Computed values

P42/nmc HfO2(001) on P-421m BaTe3(001)
functional: r2SCAN+rVV10
ideal work of separation (W_sep): 0.41 J/m^2
minimum distance across the interface d_min: 2.65 Å
interface dipole: 0.62 eV

P-3m1 Ti2O(01-11) on F-43m CuCl(110)
functional: r2SCAN+rVV10
remark: this method failed a lab check: work of separation
ideal work of separation (W_sep): 2.27 J/m^2